Simulation summary

- HfZrZn (P63/mmc): r2SCAN+rVV10 cell volume V (6 atoms) 116.1 Å³, volume per atom 19.35 Å³
- Al4As3Bi (P3m1): GFN1-xTB (tight binding) unit cell volume 201.5 Å³, number of formula units Z 1, volume per atom 25.19 Å³
- WMo₂Se₂S₄ (P3m1): HSE06+D3 conventional cell volume (Z = 1) 156.8 Å³, volume per atom 17.42 Å³
- ScLaRu₂Sn₂ (P4mm): r2SCAN+SOC cell volume (6 atoms) 140.3 Å³
- Ta₂W₂Nb (C2/m): r2SCAN meta-GGA unit cell volume 170.2 Å³, number of formula units Z 2
- LuSF (P4/nmm): HSE06 hybrid DFT conventional cell volume (Z = 2) 92.72 Å³, volume per atom 15.45 Å³
- cesium hexafluoroosmate(V) (R3̄): HSE06 hybrid DFT cell volume (hexagonal axes) 472.5 Å³, number of atoms in the cell 24
- half-Heusler MnCoSb (F-43m): r2SCAN meta-GGA unit cell volume (12 atoms) 200.0 Å³, volume per atom 16.67 Å³
- MgHfAs₂ (P3̄m1): r2SCAN meta-GGA volume of the unit cell 82.08 Å³, number of formula units Z 1
- BaPtAuBiSb (P2₁/m): r2SCAN+rVV10 conventional cell volume 259.8 Å³, number of formula units Z 2
- Ba6RhAg3 (P21/c): r2SCAN meta-GGA volume of the unit cell 835.8 Å³, number of formula units Z 2, volume per atom 41.79 Å³
- LuFeCrO₄ (R3m): CHGNet 0.3.0 (machine-learned potential) volume of the conventional unit cell (hexagonal axes, Z = 3) 266.4 Å³
- Gd2SnSe2I4 (P-3m1): r2SCAN+rVV10 unit cell volume 330.5 Å³, number of atoms in the cell 9
- SiC (Pmma): DFT (PBE) cell volume V (4 atoms) 43.35 Å³
- AlTiTaN₄ (Pnma): r2SCAN meta-GGA unit cell volume (28 atoms) 305.5 Å³, volume per atom 10.91 Å³
- HfTiRhAg3 (P4mm): r2SCAN meta-GGA cell volume V (6 atoms) 102.4 Å³
- SiGe₉ (Imm2): r2SCAN meta-GGA cell volume 450.3 Å³, number of formula units Z 2
- Ge2SeS (R3m): HSE06 hybrid DFT conventional cell volume (hexagonal axes) 269.3 Å³, number of formula units Z 3
- Ta₂CS (R3̄m): SevenNet-0 (machine-learned potential) volume of the unit cell (hexagonal axes) 165.4 Å³, number of atoms in the cell 12
- RbK₂Ag₃C₆ (C2/m): TM unit-cell volume 579.4 Å³, number of formula units Z 2
- B19 VPt: r2SCAN meta-GGA unit cell volume (4 atoms) 56.05 Å³
- TaVN (P4/nmm): DFT (PBEsol) cell volume V (6 atoms) 68.12 Å³
- Cr₂VS₃ (P6₃/mcm): r2SCAN+rVV10 volume of the conventional unit cell 189.0 Å³, number of atoms in the cell 12
- Zr2VMo2 (R-3m): BLYP volume of the unit cell (hexagonal axes, Z = 3) 276.6 Å³, volume per atom 18.44 Å³